First-principles data

Formula, Space group, Functional, Unit cell volume [Å³], Number of atoms in the cell, Volume per atom [Å³]
InAgB2C2, P-3m1, PET-OMat-S (machine-learned potential), 68.24, 6, 11.37